DFT results

SbS [I41/a] / r2SCAN+rVV10 / total spin moment 0.00 μB/formula unit
TaSeCl [F-43m, cubic] / vdW-DF-cx / total magnetic moment 0.00 μB per formula unit
Fe-Co-Pt compound Fe2CoPt [Immm, orthorhombic] / DFT (LDA) (remark: another spin order may be lower) / net magnetic moment 7.56 μB/formula unit
silver fluoride Ag3F2 [P63/mmc, hexagonal] / DFT-r2SCAN / magnetic moment per formula unit 0.00 μB
TiF2 [Fm-3m] / DFT-PBE (remark: other calculations of this phase find no net moment) / net magnetic moment 2.00 μB per formula unit
rock-salt germanium monoselenide [Fm-3m, cubic] / r2SCAN+rVV10 / total spin moment per formula unit 0.00 μB
Ti-Mo-Sn compound TiMo2Sn [P42/mmc, tetragonal] / DFT-r2SCAN / total spin moment per formula unit 0.00 μB
barium yttrium nickel oxide BaYNiO4 [P212121, orthorhombic] / r2SCAN+U / total magnetic moment 0.00 μB/formula unit